Calculated properties

monoclinic O$_{12}$Te$_{3}$W in #3 by r2SCAN → largest longitudinal piezoelectric stress constant 0.26 C/m², max. longitudinal piezo coefficient d 3.6 pC/N, maximum shear piezoelectric response d$_{shear}$ 9.2 pC/N, absolute value of the hydrostatic piezoelectric charge coefficient 0.1 pC/N, longitudinal g$_{max}$ 41.4 mV m/N, max. coupling kt² 0.8 %
tetragonal copper gallium aluminum selenide Cu$_{2}$GaAlSe$_{4}$ in #121 by r2SCAN → largest longitudinal piezoelectric stress constant 0.02 C/m², max. longitudinal piezo coefficient d 0.2 pC/N, maximum shear piezoelectric response d$_{shear}$ 0.6 pC/N, absolute value of the hydrostatic piezoelectric charge coefficient 0.0 pC/N, longitudinal g$_{max}$ 2.0 mV m/N, max. coupling kt² 0.0 %
trigonal BaC$_{2}$CaO$_{6}$ in #150 by r2SCAN → largest longitudinal piezoelectric stress constant 0.02 C/m², max. longitudinal piezo coefficient d 0.4 pC/N, maximum shear piezoelectric response d$_{shear}$ 0.7 pC/N, absolute value of the hydrostatic piezoelectric charge coefficient 0.0 pC/N, longitudinal g$_{max}$ 5.3 mV m/N, max. coupling kt² 0.0 %
PdCrGeO6 in P42nm by r2SCAN and PBEsol+U → largest longitudinal piezoelectric stress constant 0.21 C/m², max. longitudinal piezo coefficient d 0.6 pC/N, maximum shear piezoelectric response d$_{shear}$ 0.9 pC/N, absolute value of the hydrostatic piezoelectric charge coefficient 0.1 pC/N, longitudinal g$_{max}$ 3.1 mV m/N, max. coupling kt² 0.0 %
tetragonal AgGaGeSe$_{4}$ in #82 by r2SCAN+rVV10 and r2SCAN → largest longitudinal piezoelectric stress constant 0.14 C/m², max. longitudinal piezo coefficient d 2.5 pC/N, maximum shear piezoelectric response d$_{shear}$ 4.6 pC/N, absolute value of the hydrostatic piezoelectric charge coefficient 0.0 pC/N, longitudinal g$_{max}$ 26.7 mV m/N, max. coupling kt² 0.3 %